Within mBEEF, the zirconium rhenium telluride Zr₂ReTe₆ in C2/m (remark: doubtful) is found to have a spin polarisation in the vicinity of the Fermi level of -32.58 % and a highest spin moment of any atom of 1.081 μ_B. Within HISS, Co₂RuAl₄ intermetallic in R3m is found to have a spin polarisation in the vicinity of the Fermi level of -21.58 % and a highest spin moment of any atom of 2.069 μ_B.